Computed values

With r2SCAN + SOC, we obtain for Ca₃Fe₄Si₄ in I4̄3m, #217 a Fe orbital magnetic moment (spin quantization axis along a) of 0.055 Bohr magnetons.

Calculations on FeMoO4Cl in P4/nmm with r2SCAN + SOC yield an orbital moment of Cl for c-axis magnetisation of 0.001 Bohr magnetons.

With r2SCAN + SOC, we obtain for LuCrPoO6 in P-31c a m_orb(Cr) for M ∥ [120] of -0.032 Bohr magnetons.

Calculations on NbNi8 in I4/mmm with r2SCAN + SOC yield an orbital moment of Nb for c-axis magnetisation of -0.004 Bohr magnetons and a Nb orbital magnetic moment (spin quantization axis along a) of -0.004 Bohr magnetons.

Calculations on Fe₂Ni₅Cu in I4/mmm, #139 with r2SCAN + SOC yield an orbital moment of Cu for c-axis magnetisation of 0.006 Bohr magnetons and a Cu orbital magnetic moment (spin quantization axis along a) of 0.005 Bohr magnetons.

With r2SCAN + SOC, we obtain for VFe₆Co in P4/mmm, #123 an orbital moment of V for c-axis magnetisation of -0.027 Bohr magnetons, an orbital moment of Co for c-axis magnetisation of 0.068 Bohr magnetons, a V orbital magnetic moment (spin quantization axis along a) of -0.028 Bohr magnetons and a Co orbital magnetic moment (spin quantization axis along a) of 0.068 Bohr magnetons.

Calculations on Ca₃Co₄As₄ in I4̄3m, #217 with r2SCAN + SOC yield a Co orbital magnetic moment (spin quantization axis along a) of 0.038 Bohr magnetons.

Calculations on KCrAlH₆ in P6̄m2, #187 with r2SCAN + SOC yield a Cr orbital magnetic moment (spin quantization axis along a) of -0.016 Bohr magnetons.